{"formula": "NiAs(10-10)/InGaAs2(100) [zincblende (110)] Schottky contact", "xc": "r²SCAN+rVV10 with HSE06 band edges", "remark": "this method failed a lab check: a barrier's change between two metals on one substrate", "n-type Schottky barrier [eV]": 0.09, "p-type Schottky barrier [eV]": 0.47}
{"formula": "Gd2BiO2(001)/CaS(100) Schottky contact, fit 2", "xc": "r²SCAN+rVV10 with HSE06 band edges", "remark": "this method failed a lab check: a barrier's change between two metals on one substrate; 4f levels left out", "n-type Schottky barrier [eV]": 2.31, "p-type Schottky barrier [eV]": 1.08}
{"formula": "GaAs(001) with a TaN overlayer", "xc": "r²SCAN with HSE06 band edges", "remark": "this method failed a lab check: a barrier's change between two contacts on one III–V crystal; this method failed a lab check: a barrier's change between two nitrides or other such compounds on Si or Ge", "n-type Schottky barrier [eV]": 0.80, "p-type Schottky barrier [eV]": 0.43}
{"formula": "As in place of Si at the interface of C49-TiSi2(131) on Si(111)", "case": "1.3×10¹⁴ per cm²", "xc": "DFT (r2SCAN)", "remark": "an idealized interface; this method failed its lab check", "barrier height for electrons (ΦB,n) [eV]": 0.51, "p-type SBH [eV]": 0.27}
{"formula": "Fm-3m Au(100) on Fm-3m NaF(100)", "xc": "r²SCAN+rVV10 with HSE06 band edges", "remark": "this method failed a lab check: a barrier's change between two metals on one substrate", "n-type Schottky barrier [eV]": 4.96, "p-type Schottky barrier [eV]": 3.88}
{"formula": "Nb(110)/CaF2(111) Schottky contact", "xc": "r²SCAN+rVV10 with HSE06 band edges", "remark": "this method failed a lab check: a barrier's change between two metals on one substrate", "n-type Schottky barrier [eV]": 2.68, "p-type Schottky barrier [eV]": 6.81}
{"formula": "Ti5Al2C3(0001)/HfS3(001) Schottky contact", "xc": "r²SCAN+rVV10 with HSE06 band edges", "remark": "this method failed a lab check: a barrier's change between two metals on one substrate", "n-type Schottky barrier [eV]": -0.0805, "p-type Schottky barrier [eV]": 2.02}
{"formula": "ZrRu(110)/Ag2O3(010) Schottky contact", "xc": "r²SCAN+rVV10 with HSE06 band edges", "remark": "this method failed a lab check: a barrier's change between two metals on one substrate", "n-type Schottky barrier [eV]": 0.25, "p-type Schottky barrier [eV]": 1.45}
{"formula": "a-Y0.9B0.1O1.5 on a 4H-SiC substrate", "xc": "r²SCAN with hybrid band edges", "remark": "a learned potential made the glass; this method failed a lab check: barrier for electrons", "conduction-band edge of the insulator above that of the semiconductor [eV]": 0.328}
{"formula": "YCu5 on AlGaN2(0001)", "xc": "r²SCAN with HSE06 band edges", "remark": "this method failed its lab check", "n-type Schottky barrier [eV]": 1.76, "p-type Schottky barrier [eV]": 2.43}
{"formula": "ZnO(10-10) with a Mo2C overlayer", "xc": "r²SCAN with HSE06 band edges", "remark": "this method failed its lab check", "n-type Schottky barrier [eV]": -0.05, "p-type Schottky barrier [eV]": 2.55}
{"formula": "Rh2Si on BeTe(110)", "xc": "r²SCAN with HSE06 band edges", "remark": "this method failed a lab check: a barrier's change between two contacts on one III–V crystal; this method failed a lab check: a barrier's change between two nitrides or other such compounds on Si or Ge", "n-type Schottky barrier [eV]": 1.92, "p-type Schottky barrier [eV]": 0.49}